According to r2SCAN0, pyrite-type ruthenium disulfide in Pa-3 has a unit cell volume (Z = 4) of 175.6 Å³. At the PBEsol level, Hg5Se4Te in R3m shows a conventional cell volume (hexagonal axes) of 903.3 Å³ and a number of formula units Z of 3. At the PBEsol level, BAlN$_{2}$ in P3m1 shows a unit-cell volume of 32.84 Å³, a number of atoms in the cell of 4 and a volume per atom of 8.211 Å³. According to r2SCAN+rVV10, Zr$_{6}$RhNi in Pm-3 has a volume of the conventional unit cell of 156.0 Å³ and a number of formula units Z of 1. According to r²SCAN, In$_{2}$Al$_{2}$P$_{3}$As in Cm has a volume of the unit cell (16 atoms) of 376.4 Å³ and a volume per atom of 23.53 Å³. At the PET-OMat (a learned potential that was trained on PBE), at its own relaxed structure and not DFT's level, B20 rhenium monosilicide shows a volume of the unit cell (Z = 4) of 111.1 Å³ and a volume per atom of 13.89 Å³. At the r²SCAN level, Mn$_{7}$Ga$_{3}$Al$_{2}$ in P4/mmm shows a cell volume V of 335.3 Å³ and a number of atoms in the cell of 24. At the r²SCAN level, Zr$_{8}$Co$_{2}$N in C2/m shows a cell volume of 415.4 Å³ and a number of formula units Z of 2.